r2SCAN, static, by perturbation theory predicts that LiIn(TeO₃)₂ (P3) has a powder d_eff in the static limit of 3.47 pm/V and a static SHG coefficient d for parallel polarizations in the optimal direction of 4.43 pm/V.

r2SCAN, static, by perturbation theory gives TiH₄As₂O₉ (I4) a powder d_eff in the static limit of 4.83 pm/V and a static SHG coefficient d for parallel polarizations in the optimal direction of 7.45 pm/V.

PBEsol, static, by perturbation theory gives LiAl(TeO3)2 (P3m1) a powder d_eff in the static limit of 6.11 pm/V and a static SHG d_max (parallel polarizations) of 7.39 pm/V.

r2SCAN, static, by perturbation theory predicts that NaYP₂O₇ (P2₁) has a powder d_eff in the static limit of 0.28 pm/V and a static SHG coefficient d for parallel polarizations in the optimal direction of 0.45 pm/V.